First-principles data

Calculations on Sr$_3$ZnRhO$_6$ in R$\bar{3}$c with r2SCAN meta-GGA yield a plasma energy of 0.99 eV, an RMS Fermi velocity of 1.11 ×10⁵ m/s, a ρλ of 59.9 ×10⁻¹⁶ Ω m², an ω$_p$,min of 0.53 eV, a largest principal plasma frequency of 1.55 eV and a resistivity × MFP along the best axis of 26.1 ×10⁻¹⁶ Ω m².
With r2SCAN meta-GGA, we obtain for BaRuO$_4$Cl in P$\bar{1}$ an average volume per atom of 21.4 Å3/atom.
With r2SCAN+U, we obtain for SrBiMn2O6 in I4mm a calculated band gap of 0.00 eV.
Calculations on Se on Ga's site in Ga2GeSe in I-42d (in the growth that favours it most) with r2SCAN with HSE06 band edges yield a formation energy for E$_F$ in the middle of the band gap of 2.65 eV.
Calculations on Mg2Cd2ZnS5 in Imm2 with DD-r2SCANH yield a calculated max. energy gap near E$_F$ of 3.682 eV and a calculated electronic gap between occupied and empty levels of 3.682 eV.
With HSE06+D3(BJ), we obtain for a neutral sulfur-on-selenium antisite defect (site 2 of 4) in Sn$_4$S$_3$Se$_4$Te in Pm (24-atom simulation cell, with respect to the elemental phases) (remark: doubtful: it includes the strain energy of another functional's geometry) a formation enthalpy of -0.16 eV.
With r2SCAN+rVV10, we obtain for a-SiBaON (35.1 at.% Si, 8.2 at.% Ba, 13 at.% O and 43.6 at.% N) (remark: a learned potential made the glass; this method failed its lab check; its conductivities tend to be low) a vibrational thermal conductivity at 600 K in the Allen–Feldman model of 1.02 W m-1 K-1.
Calculations on Im-3m V(110) on Fm-3m PtIn2(110) with r2SCAN+rVV10 yield a separation work of 3.23 J m-2, a d$_{min}$ (film–substrate) of 2.49 angstrom and a work function difference (V minus PtIn$_2$) of 0.47 eV.
With r2SCAN meta-GGA, we obtain for Cd5S2Se3 in I-4m2 a unit-cell parameter a of 4.269 angstrom and a cell length c of 30.07 angstrom.
Calculations on Ba$_2$PbF$_6$ in Immm (under biaxial strain of +1.6% in the (010) plane) with DD-RSH-CAM yield a calculated band gap of 8.80 eV.
With r2SCAN shifted to the HSE06 gap, we obtain for AgCu$_2$HS$_2$O$_{10}$ in C2/m a RI (long-wavelength limit) of 2.49, an optical dielectric constant of 6.19, a n(589 nm) of 2.65, a long-wavelength birefringence of 0.729, a birefringence Δn at 589 nm of 0.718 and a photon energy at which the direct absorption coefficient reaches 1 μm⁻¹ of 1.67 eV.
Calculations on Sr2MnPaO6 in I4/mmm with r2SCAN+U shifted to the HSE06 gap yield a RI (long-wavelength limit) of 2.02, an optical dielectric constant of 4.08, a n(589 nm) of 2.07, a long-wavelength birefringence of 0.079, a birefringence Δn at 589 nm of 0.098 and a V$_d$ of 27.
Calculations on CoGa2Br6Cl2 in C2/m with r2SCAN+U+rVV10 yield an average volume per atom of 29.1 Å3/atom.
Calculations on Ge$_2$ON$_2$ in Cmc2$_1$ with r2SCAN meta-GGA (remark: signs depend on the cell's orientation) yield a Pockels tensor component r$_{23}$ of -1.57 pm/V, a Pockels tensor component r$_{33}$ of 1.39 pm/V, a Pockels tensor component r$_{13}$ of -0.82 pm/V, a Pockels tensor component r$_{51}$ of -0.70 pm/V and a Pockels tensor component r$_{42}$ of -0.65 pm/V.
With r2SCAN meta-GGA, we obtain for Sc3OsC4 in Immm a plasma energy of 3.55 eV, an RMS Fermi velocity of 4.47 ×10⁵ m/s, a ρλ of 18.3 ×10⁻¹⁶ Ω m², an ω$_p$,min of 1.93 eV, a largest principal plasma frequency of 5.11 eV and a resistivity × MFP along the best axis of 8.92 ×10⁻¹⁶ Ω m².
With r2SCAN meta-GGA, we obtain for SrY$_4$Si$_3$O$_{13}$ in P6$_3$ a wavenumber of the most intense Raman band of 860 cm^-1, a percentage share of the strongest Raman line in the spectrum's area of 18, a differential Raman cross section per unit volume of the strongest line of 32 ×10⁻⁹ per cm per sr, a sum of the scattering efficiencies of all Raman lines of 180 ×10⁻⁹ per cm per sr and an average electronic dielectric constant of 3.39.
Calculations on PbMo(BO3)2 in R-3 with r2SCAN+U yield a mean Mo spin magnetic moment including the spin polarization it induces of 2 Bohr magnetons.
With r2SCAN meta-GGA, we obtain for NbVFe2Sb2 in Pm a ⟨V$_{Bader}$⟩(Nb) of 15.0 Å³, a ⟨V$_{Bader}$⟩(V) of 11.8 Å³, a ⟨V$_{Bader}$⟩(Fe) of 14.2 Å³ and a ⟨V$_{Bader}$⟩(Sb) of 22.9 Å³.
With r2SCAN meta-GGA, we obtain for Hf$_3$NbMn$_8$ in P3m1 an average volume per atom of 15.6 Å3/atom.
With r2SCAN+rVV10, we obtain for NbTe$_3$ in Cmcm an interband imaginary permittivity ε″ at 0.5 eV of 11, an interband imaginary permittivity ε″ at 0.75 eV of 13, an interband imaginary permittivity ε″ at 1 eV of 16, an interband imaginary permittivity ε″ at 1.25 eV of 14, an interband imaginary permittivity ε″ at 1.5 eV of 15 and an interband imaginary permittivity ε″ at 2 eV of 18.
With r2SCAN+U, we obtain for CuUF$_6$ in P$\bar{1}$ a spin splitting between the valence band edges of 1.67 eV and a spin splitting between the conduction band edges of 2.26 eV.
Calculations on SrNiC2 in Amm2 (at 300 K) with r2SCAN meta-GGA yield a phonon frequency at 50% of cumulative κ$_{lat}$ (grain size 100 nm) of 111 cm^-1 and a phonon frequency at 90% of cumulative κ$_{lat}$ (grain size 100 nm) of 302 cm^-1.
With r2SCAN meta-GGA, we obtain for VPt2Al4 in R-3m (remark: not the ground state) a calculated band gap of 0.00 eV.
With r2SCAN+rVV10, we obtain for the cubic BAs (110)/monoclinic Nb$_2$O$_5$ (001) interface a separation work of 0.95 J m-2, a d$_{min}$ (film–substrate) of 1.42 angstrom and a dipole potential step across the interface of -0.23 eV.
Calculations on SrMnHf$_2$N$_4$ in Cmcm with HSE06 hybrid DFT yield a calculated band gap of 0.50 eV.
Calculations on CsCl-type IrGa in Pm$\bar{3}$m with r2SCAN meta-GGA yield an Ir root mean square displacement (1D RMSD) at 298 K of 0.066 angstrom and a Ga root mean square displacement (1D RMSD) at 298 K of 0.067 angstrom.
Calculations on Hg$_3$S$_2$I$_2$ in Imma with r2SCAN+rVV10 shifted to the HSE06 gap yield a calculated absorption onset energy minus bandgap of 0.26 eV, a photon energy at which the direct absorption coefficient reaches 10 μm⁻¹ of 3.44 eV, a 589 nm absorption coefficient due to k-conserving transitions of 0.00 per μm and a maximum theoretical PV efficiency for a 0.5-micrometer-thick absorber (direct absorption only) of 8.3 %.
With r2SCAN meta-GGA, we obtain for LiSrBS$_3$ in Pnma a principal component of the electric field gradient at the lithium site of 0.175 ×10²¹ V/m², a η$_Q$(Li) of 0.67, a magnitude of the Li quadrupole coupling constant of 0.170 MHz, a highest nuclear quadrupole resonance frequency of lithium of 0.091 MHz, a principal component of the electric field gradient at the strontium site of -1.24 ×10²¹ V/m² and a η$_Q$(Sr) of 0.28.
With r2SCAN meta-GGA, we obtain for Ca3GeN3 in R-3 a Ca root mean square displacement (1D RMSD) at 0 K of 0.047 angstrom, a Ge root mean square displacement (1D RMSD) at 0 K of 0.035 angstrom and a N root mean square displacement (1D RMSD) at 0 K of 0.059 angstrom.
Calculations on In$_3$Al$_2$NAs$_4$ in R3m with PET-MAD-S 1.6 (machine-learned potential) (remark: without LO-TO splitting) yield an ω$_{max}$(Γ) of 517 cm^-1.
With r2SCAN+U and HSE06, we obtain for NiB$_2$S$_4$O$_{16}$ in C2/c a highest longitudinal-optic (LO) polar mode frequency of 1422 cm^-1.
With r2SCAN+rVV10, we obtain for CoNi$_2$Bi$_2$S$_2$ in I2$_1$2$_1$2$_1$ (remark: the magnetic order is undecided) a maximum on-site magnetic moment of 0.89 Bohr magnetons, a μ_0M_s of 0.09 T, a modulus of the electron spin polarization P(E$_F$) of 24 % and an E(lowest non-FM order) − E(FM) of 2 meV per magnetic atom.